PBE gives rhombohedral Fe3AsO7 in R3m (remark: other calculations of this phase find no net moment) a net magnetic moment of 15.0 μB per formula unit.
r²SCAN+rVV10 predicts that rhombohedral Sc7CI12 in R3 has a magnetic moment of 1.0 μB per formula unit.